DFT results

[PBEsol] cobalt monoboride (CoB) (space group Pnma, No. 62): volume of the conventional unit cell (Z = 4) = 60.14 Å³